Calculated properties

## C15H16IN3O5 (space group No. 2)
r²SCAN+rVV10 results
E above hull: 296 meV per atom
cohesive energy: 4.80 eV/atom
crystal density: 1.87 g/cm3
formation enthalpy with spin-orbit coupling: -0.222 eV/atom

## Mg2CrSbO6 (space group No. 11)
r²SCAN+U results
E above hull: 92 meV per atom
crystal density: 5.20 g/cm3
formation enthalpy with spin-orbit coupling: -2.361 eV/atom

## CsAgLaBr6 (space group C2)
r²SCAN+rVV10 results
E above hull: 131 meV per atom
cohesive energy: 3.40 eV/atom
crystal density: 3.99 g/cm3

## LiMnScF6 (space group No. 163)
r²SCAN+U results
E above hull: 13 meV per atom
crystal density: 3.44 g/cm3

## BaMo(PO4)2 (space group No. 2)
r²SCAN+U results
E above hull: 0.0 meV per atom
crystal density: 4.12 g/cm3

## TlLaCu2F8 (space group No. 97)
r2SCAN results
E above hull: 47 meV per atom
cohesive energy: 4.45 eV/atom
crystal density: 5.55 g/cm3
formation enthalpy with spin-orbit coupling: -2.693 eV/atom

## EuRuCdH6 (space group No. 216)
r2SCAN results
E above hull: 0.0 meV per atom
cohesive energy: 2.98 eV/atom
crystal density: 6.82 g/cm3

## La2CuO4 (lanthanum copper oxide) (space group No. 64)
r²SCAN+U results
E above hull: 22 meV per atom
crystal density: 7.03 g/cm3
expt.: density = 7.03 g/cm³ (single crystal, annealed in N2)